First-principles data

vimsite (calcium metaborate dihydrate) by DFT (r2SCAN) => highest polar longitudinal frequency 3708 cm-1
SrSc$_2$S$_4$ [Pnma, No. 62] by DFT (r2SCAN) => highest polar longitudinal frequency 397 cm-1
α-zinc metaphosphate by DFT (r2SCAN) => highest polar longitudinal frequency 1339 cm-1
strontium tin oxide [R$\bar{3}$, No. 148] by DFT (r2SCAN) => highest polar longitudinal frequency 624 cm-1
GePO3F [P2_1/c] by r2SCAN and r2SCAN+rVV10 => highest polar longitudinal frequency 1217 cm-1
BiAl(BO3)2 [C2] by DFT (r2SCAN) => highest polar longitudinal frequency 1492 cm-1
CaB$_3$O$_4$(OH)$_3$ [P2$_1$/c, No. 14] by DFT (r2SCAN) => highest polar longitudinal frequency 3709 cm-1
SrSiAs$_2$ [I$\bar{4}$2d, No. 122] by r2SCAN and r2SCAN+rVV10 => highest polar longitudinal frequency 429 cm-1
GaPSe$_2$S$_2$ [P1, No. 1] by r2SCAN and r2SCAN+rVV10 => highest polar longitudinal frequency 547 cm-1
Sr$_4$PdO$_6$ [R$\bar{3}$c, No. 167] by DFT (r2SCAN) => highest polar longitudinal frequency 566 cm-1
BaCrTeO$_6$ [C2, No. 5] by r2SCAN and HSE06 => highest polar longitudinal frequency 741 cm-1
SrLa$_2$IrO$_6$ [P2$_1$/c, No. 14] by PBEsol+U => highest polar longitudinal frequency 631 cm-1
K$_2$SrP$_2$O$_7$ [P2$_1$/c, No. 14] by DFT (r2SCAN) => highest polar longitudinal frequency 1208 cm-1